Crystal; Symmetry; Functional; DOS at EF [per eV per atom]
YSc₃Te₂; C2/m; r2SCAN+rVV10; 0.43
BaCa₅Ag₆; Cmmm; r2SCAN; 0.74
MgHf₂TiN₄; Imma; r2SCAN; 0.27
YCoIn5; P4/mmm; r2SCAN; 0.32
SrInSnBi; Pmmm; r2SCAN+rVV10; 0.40
Zr₂Au₂In; P4/mbm; r2SCAN; 0.50
Ba₂Pd₃Ge₅; Ibam; r2SCAN; 0.46
NiPt₂; Immm; r2SCAN; 1.03
Ta₂RhAu; P4/mmm; r2SCAN; 0.83
Ca₃Ni₂Ge₄; C2/m; r2SCAN; 0.39
TiAu; P4/mmm; r2SCAN; 0.75
PdPt₆Cu; Fm-3m; r2SCAN; 1.17
SrAl₈; I4/mmm; r2SCAN; 0.37
ErSi; Pnma; r2SCAN; 0.42
MgNi₂In; P4/mmm; r2SCAN; 0.58
Hf₅Rh₆Pd; Immm; r2SCAN; 0.45
ordered Ba₀.₅Sr₀.₅As₃; Cm; r2SCAN+rVV10; 0.061
Ba3Ag9Zn2; Immm; r2SCAN; 0.35
Zn₂Cr₂O₇; C2/c; r2SCAN+U; 0.042
Sc₆Sb₂P; P-62m; r2SCAN; 0.71
LaY₂Pt₉; R-3m; r2SCAN; 0.76
La2Zn3Si; Fmmm; r2SCAN; 0.62
La6Ni2Pd; Immm; r2SCAN; 0.72
YSc2Al; Immm; r2SCAN; 1.03
PdAuZn; Cm; r2SCAN; 0.21
Sn₃BiAs₄; Cmmm; r2SCAN+rVV10; 0.36
La₂YMgC; P4/mmm; r2SCAN; 0.87
MgCr₃Am₄O₁₂; P-1; r2SCAN+U; 0.30
PaRuIn; C2/m; r2SCAN; 0.60
YSc₂AuO; P4/mmm; r2SCAN; 0.72
Ta₂NiSe₆; C2/m; r2SCAN+rVV10; 0.18
Ta₅Mo₄Ni; P4/mmm; r2SCAN; 0.67